* SrZn₂As₂ in P-3m1: r2SCAN+rVV10 LTC in the direction of easiest heat flow at 300 K from the phonon Boltzmann equation at the r2SCAN level 6.57 W/(m K)